hexagonal Al5Co3Ru2 (P-6m2) by DFT (PBE) (remark: another spin order may be lower) -> total magnetic moment 1.92 μB per formula unit